Calculated properties

ordered AuAl0.5Ga0.5S2 (I222) by evGW@r²SCAN => calculated minimum direct band gap 2.136 eV
Y2HfNiCu2Al3 (Amm2) by r2SCAN => formation energy per atom -0.50 eV atom⁻¹
YZr2 (Cmcm) by r2SCAN => Im ε_inter at ħω = 0.5 eV 57, Im ε_inter at ħω = 0.75 eV 49, Im ε_inter at ħω = 1 eV 38, Im ε_inter at ħω = 1.25 eV 31, Im ε_inter at ħω = 1.5 eV 29, Im ε_inter at ħω = 2 eV 26
Y3TiFe8 (R3m) by r2SCAN => formation energy per atom -0.02 eV atom⁻¹
V2Fe3Ge (P6_3/mmc) by r2SCAN => V-3d N(EF) per eV per V atom 1.31, Fe-3d N(EF) per eV per Fe atom 0.61, Ge-4s N(EF) per eV per Ge atom 0.022, Ge-4p N(EF) per eV per Ge atom 0.21
a-(Al2O3)0.342(SiO2)0.658 by r²SCAN+rVV10 (remark: a learned potential made the glass; this method failed its lab check; its conductivities tend to be low) => Allen-Feldman thermal conductivity at 300 K 1.04 W m-1 K-1, heat diffusivity at 300 K 0.519 mm²/s
Ba2ZnWO6 (R-3m) by HSE06 => crystal density 7.373 g cm⁻³, average nearest-neighbour interatomic distance 2.107 Å, cell length a 5.820 Å, c 28.56 Å, mean distance between the tungsten site and the 6 closest atoms 1.919 Å
Li2ScIO6 (R3), Li vacancy, site 3a at 0 0 0.49 by HSE06 (remark: further charges may be stable) => trap level Et − Ev (+1/0) 0.44 eV, trap depth Ec − Et (+1/0) 4.22 eV, trap level Et − Ev (0/-1) 0.76 eV, trap depth Ec − Et (0/-1) 3.91 eV
ordered Sr0.5Ca0.5GeN2 (I-4) by r²SCAN with spin–orbit coupling => spin splitting ΔEVB 0.00 meV, spin-splitting energy ΔE (CB) 0.00 meV
BaBi2Al4O12 (I4/m) by r2SCAN => highest phonon frequency ω_max 776 cm-1, maximum longitudinal phonon frequency at the Gamma point 769 cm-1, centroid of the phonon DOS 405 cm-1, Debye temp. (from avg. phonon frequency) 777 K, widest gap in the phonon density of states 0 cm-1, vibrational zero-point energy 75.4 meV/atom
Sr2OI2 (Ibam) by HSE06 => calculated direct band gap 4.50 eV, calculated electronic band gap Eg with SOC included 4.13 eV, calculated spin-orbit-corrected direct band-gap energy 4.25 eV
amorphous Hf50Al26Zr15La9 oxynitride with 31% N by r²SCAN+rVV10 (remark: a learned potential made the glass) => mass per unit volume 7.445 g cm⁻³, Young's modulus (Y) 150.413 GPa, mean coordination of the cations 5.678, mean bond distance 2.123 Å, ΔEf -2.929 eV atom⁻¹